Task: estimate the r²SCAN+rVV10 result for diyttrium carbide electride.
Answer: sliding energy barrier 8.90 meV/Å² and sliding barrier ΔE_slide (larger value if there are two inequivalent gaps) 8.90 meV/Å²

Q: What does r²SCAN+rVV10 give for La₄Ru₂Cl (space group R3̄m, #166)?
A: The sliding energy barrier is 4.60 meV/Å² and the sliding barrier ΔE_slide (larger value if there are two inequivalent gaps) is 4.60 meV/Å².

Task: estimate the r²SCAN+rVV10 result for Nb2SiTe4 (space group P21/c).
Answer: sliding energy barrier 2.10 meV/Å² and sliding barrier ΔE_slide (larger value if there are two inequivalent gaps) 2.10 meV/Å²

Q: What does r²SCAN+rVV10 give for Sr₃Ir (space group P3̄1m, #162)?
A: The sliding energy barrier is 2.64 meV/Å² and the sliding barrier ΔE_slide (larger value if there are two inequivalent gaps) is 2.64 meV/Å².

Q: What does r²SCAN+rVV10 give for GeSb2Se4 (space group R3m)?
A: The sliding energy barrier is 2.93 meV/Å² and the sliding barrier ΔE_slide (larger value if there are two inequivalent gaps) is 2.93 meV/Å².

Q: What does r²SCAN+rVV10 give for Cs2La2S3 (space group R-3m)?
A: The sliding energy barrier is 0.03 meV/Å² and the sliding barrier ΔE_slide (larger value if there are two inequivalent gaps) is 0.03 meV/Å².

Task: estimate the r²SCAN+rVV10 result for HfBeBi (space group Cmcm, #63).
Answer: sliding energy barrier 3.95 meV/Å² and sliding barrier ΔE_slide (larger value if there are two inequivalent gaps) 3.95 meV/Å²

Task: estimate the r²SCAN+rVV10 result for GaSiSe (space group R3̄m, #166).
Answer: sliding energy barrier 1.54 meV/Å²

Task: estimate the r²SCAN+rVV10 result for Ta₂PtS₆ (space group Cc, #9).
Answer: sliding energy barrier 0.68 meV/Å² and sliding barrier ΔE_slide (larger value if there are two inequivalent gaps) 0.68 meV/Å²

Q: What does r²SCAN+D4 give for AlHS (space group Pnnm)?
A: The sliding energy barrier is 3.65 meV/Å² and the sliding barrier ΔE_slide (larger value if there are two inequivalent gaps) is 3.65 meV/Å².

Q: What does r²SCAN+rVV10 give for InGeTe3 (space group P-31m)?
A: The sliding energy barrier is 1.84 meV/Å² and the sliding barrier ΔE_slide (larger value if there are two inequivalent gaps) is 1.84 meV/Å².

Task: estimate the r²SCAN+rVV10 result for FeSb2Se4 (space group C2/m).
Answer: sliding energy barrier 4.04 meV/Å² and sliding barrier ΔE_slide (larger value if there are two inequivalent gaps) 4.04 meV/Å²

Q: What does r²SCAN+rVV10 give for NbPdTe5 (space group Cmcm)?
A: The sliding energy barrier is 3.28 meV/Å² and the sliding barrier ΔE_slide (larger value if there are two inequivalent gaps) is 3.28 meV/Å².

Q: What does r²SCAN+rVV10 give for VI₂Br (space group C2/m, #12)?
A: The sliding energy barrier is 1.46 meV/Å² and the sliding barrier ΔE_slide (larger value if there are two inequivalent gaps) is 1.46 meV/Å².

Q: What does r²SCAN+D4 give for TiTeSe (space group P2₁/m, #11)?
A: The sliding energy barrier is 2.94 meV/Å² and the sliding barrier ΔE_slide (larger value if there are two inequivalent gaps) is 2.94 meV/Å².

Task: estimate the r²SCAN+D4 result for Gd2SeBr2 (space group R-3m).
Answer: sliding energy barrier 0.91 meV/Å²